Calculated properties

AlBiTeO<sub>6</sub> [P312, no. 149] / r2SCAN meta-GGA / cell volume V: 112.0 Å³ / number of formula units Z: 1 / volume per atom: 12.45 Å³